First-principles data

When CoN2 [Pnnm] is calculated with r2SCAN meta-GGA (remark: the magnetic order is undecided), the largest atomic moment is 0.54 μB, the magnetisation is 0.30 T, the size of the spin polarisation at Fermi level is 5 % and the lead of parallel spins over the best other order is 8 meV per magnetic atom.
We ran AM05 on SbTlF6 [R-3] (remark: doubtful) and found that its hole mass (harmonic mean over directions) is 7.204 m_e.
We ran HSE06 hybrid DFT on AlNiLa2O6 [R-3] (remark: doubtful: it includes the strain energy of another functional's geometry) and found that its energy of formation is -2.83 eV/atom.
We ran r2SCAN shifted to the HSE06 gap on Ca2YW2O8(AsO4) [I41/a] and found that its onset of direct absorption at 1 per μm is 5.53 eV, its calculated onset above band gap is 0.07 eV, its onset of direct absorption at 10 per μm is 5.95 eV, its direct absorption at 589 nm is 0.00 per μm and its efficiency of an ideal solar cell 0.5 μm thick by direct absorption is 0.0 %.